{"compound": "SnSe2", "space_group": "P21/c", "method": "HSE06", "computed bandgap [eV]": 1.66, "experiment": "SnSe2 (P-3m1): band gap 1.05 eV (approximate value)"}
{"compound": "hexagonal Ga2Ni7Ge2", "space_group": "P-6m2, #187", "method": "r²SCAN", "reflectance (λ = 450 nm) [%]": 39, "reflectance (λ = 550 nm) [%]": 50, "reflectance (λ = 633 nm) [%]": 56, "reflectance (λ = 650 nm) [%]": 57}
{"compound": "orthorhombic Sn2Ag7Mg2Sb", "space_group": "Cmmm, #65", "method": "r²SCAN", "interband imaginary permittivity ε″ at 0.5 eV": 92, "interband imaginary permittivity ε″ at 0.75 eV": 57, "interband imaginary permittivity ε″ at 1 eV": 36, "interband imaginary permittivity ε″ at 1.25 eV": 20, "interband imaginary permittivity ε″ at 1.5 eV": 18, "interband imaginary permittivity ε″ at 2 eV": 17}
{"compound": "triclinic BiBa2O4", "space_group": "P1, #1", "method": "r²SCAN", "ratio of bulk modulus to shear modulus": 2.25, "longitudinal sound velocity v_L [km s⁻¹]": 4.51, "transverse elastic wave velocity v_t [km s⁻¹]": 2.38, "average sound speed v_avg [km s⁻¹]": 2.66, "Debye temp. [K]": 300, "lower limit of lattice thermal conductivity [W/mK]": 0.74}
{"compound": "trigonal PtWS3Te", "space_group": "P3m1, #156", "method": "r2SCAN-L", "computed bandgap [eV]": 0.00}
{"compound": "hexagonal Mg15Sc", "space_group": "P-6m2, #187", "method": "r²SCAN", "density of states at the Fermi level [per eV per atom]": 0.45}
{"compound": "monoclinic HgCuKCl5", "space_group": "C2/c, #15", "method": "r2SCAN+U+rVV10", "Cu spin moment magnitude (with SOC) [μB]": 0.59}
{"compound": "bayerite Al(OH)3", "space_group": "P21/c", "method": "r2SCAN+rVV10", "distance between the nearest oxygen and hydrogen atoms [angstrom]": 0.97, "distance between the nearest aluminum and oxygen atoms [angstrom]": 1.87}
{"compound": "tetragonal GeO2(100) grown on matlockite-type PbBrF(001)", "method": "r2SCAN+rVV10", "W_sep [J m⁻²]": 0.215, "minimum interfacial distance [angstrom]": 3.23, "dipole-induced potential shift at the interface [eV]": 0.256}
{"compound": "tetragonal ZnAu5Ca", "space_group": "I-4m2, #119", "method": "r²SCAN", "E_f [eV per atom]": -0.46}
{"compound": "MoTe2O7", "space_group": "P21/c", "system": "at 300 K", "method": "r²SCAN", "50% thermal conductivity accumulation frequency at 100 nm grain size [cm-1]": 46, "90% thermal conductivity accumulation frequency at 100 nm grain size [cm-1]": 298}
{"compound": "Rb2PtSe2", "space_group": "Immm", "system": "at 600 K", "method": "r2SCAN+rVV10", "lattice thermal conductivity along the a axis within a single 100 nm grain [W/mK]": 2.0, "κ_L ∥ b (within one 100 nm grain) [W/mK]": 0.55, "phonon thermal conductivity in the c direction inside one 100 nm grain [W/mK]": 0.60}
{"compound": "hexagonal SiC", "space_group": "P6_3mc, #186", "method": "GW (G₀W₀@r2SCAN)", "computed direct gap E_g^dir [eV]": 4.45, "quasiparticle weight at the valence band maximum": 0.80, "quasiparticle renormalization factor Z at the CBM": 0.83, "experiment": "SiC (3C, F-43m): smallest direct gap 6.0 eV (298 K)"}
{"compound": "rhombohedral Hg3B2O6", "space_group": "R-3c, #167", "system": "neutral Hg-site vacancy, under mercury-rich conditions", "method": "r2SCAN+rVV10", "formation energy without structural relaxation [eV]": 4.18, "change in total magnetic moment [μB]": 2}
{"compound": "tetragonal Ag5Ca4Ba", "space_group": "P4/mmm, #123", "method": "r²SCAN", "remark": "metallic, and in good metals electrons carry most of the heat", "ratio of bulk modulus to shear modulus": 2.34, "longitudinal sound velocity v_L [km s⁻¹]": 3.32, "transverse elastic wave velocity v_t [km s⁻¹]": 1.73, "average sound speed v_avg [km s⁻¹]": 1.94, "Debye temp. [K]": 193, "lower limit of lattice thermal conductivity [W/mK]": 0.42}
{"compound": "tetragonal Sc2P", "space_group": "P4/nmm, #129", "method": "BEEF-vdW", "E_f [eV per atom]": -1.03}